Simulation summary

Task: estimate the SCAN result for Na2InI3 [Immm, No. 71].
Answer: volume of the unit cell (12 atoms) 440.1 Å³

Q: What does DFT-r2SCAN give for PdGa7Rh8F48 [R-3]?
A: The volume of the unit cell (hexagonal axes) is 2241 Å³ and the number of atoms in the cell is 192.

Q: What does DFT-r2SCAN give for Y5Si4 [P21/c, No. 14]?
A: The volume of the unit cell is 421.7 Å³ and the number of formula units Z is 2.

Task: estimate the DFT-r2SCAN result for Y2Co2SnGeC [Cm].
Answer: volume of the unit cell 242.6 Å³ and number of formula units Z 2

Task: estimate the DFT-PBEsol result for Co3NiPt4 [P1, No. 1].
Answer: volume of the unit cell (Z = 1) 103.5 Å³

Q: What does PET-OMat-S (machine-learned potential) give for Pt5Ti2Al7 [Cmmm, No. 65]?
A: The volume of the unit cell is 419.9 Å³ and the number of formula units Z is 2.

Q: What does DFT-PBEsol give for EuVS4 [I41/amd, No. 141]?
A: The volume of the unit cell is 584.5 Å³ and the number of formula units Z is 4.

Q: What does DFT-r2SCAN give for Cs4Mg3F10 [Cmce]?
A: The volume of the unit cell is 1216 Å³ and the number of formula units Z is 4.

Task: estimate the DFT-r2SCAN result for Cu3IrAl8 [Pm-3m, No. 221].
Answer: volume of the unit cell (Z = 1) 192.8 Å³ and volume per atom 16.07 Å³

Q: What does r2SCAN+rVV10 give for RuWO5 [P21/c, No. 14]?
A: The volume of the unit cell is 306.0 Å³ and the number of atoms in the cell is 28.

Q: What does r2SCAN+D3(BJ)-ATM give for BaVSn2F8 [P-1, No. 2]?
A: The volume of the unit cell is 192.2 Å³, the number of atoms in the cell is 12 and the volume per atom is 16.02 Å³.

Q: What does DFT-HSE06 give for Au2CuIn4 [R-3m, No. 166]?
A: The volume of the unit cell (hexagonal axes, Z = 3) is 466.4 Å³.

Task: estimate the PET-OMAD-S (machine-learned potential) result for In2GaAlN4 [P3m1, No. 156].
Answer: volume of the unit cell 105.4 Å³ and number of formula units Z 1

Q: What does DFT-PBEsol give for Mg2YSnN [P4/mmm, No. 123]?
A: The volume of the unit cell (5 atoms) is 90.88 Å³.

Q: What does DFT-r2SCAN give for AlB4P5 [R3m, No. 160]?
A: The volume of the unit cell (hexagonal axes) is 396.3 Å³ and the number of atoms in the cell is 30.

Task: estimate the r2SCAN+U+rVV10 result for BiCoMn2O6 [Pca21, No. 29].
Answer: volume of the unit cell 437.2 Å³, number of formula units Z 4 and volume per atom 10.93 Å³